First-principles data

Calculations on the 189Os Mössbauer effect in Na$_{2}$SrOsO$_{6}$ (P2$_{1}$/c, monoclinic) with r2SCAN yield an isomer shift against a source of ¹⁸⁹Ir (Os) of -2.84 mm/s.
Calculations on the 189Os Mössbauer effect in alpha-OsP$_{4}$ with r2SCAN yield an isomer shift against a source of ¹⁸⁹Ir (Os) of 0.39 mm/s.